{"formula": "YPtBi", "sg": "F-43m", "xc": "r²SCAN with spin-orbit coupling", "signed inversion gap at the r2SCAN level (positive if normal, negative if inverted) [eV]": -1.00}